Computed values

Task: estimate the AM05 result for cubic antiperovskite Ba$_{3}$SnO.
Answer: ΔH$_{f}$ -1.5 eV/atom

Q: What does r2SCAN+rVV10 give for In2ZrS5 (P-3m1)?
A: The ΔH$_{f}$ is -1.1 eV/atom.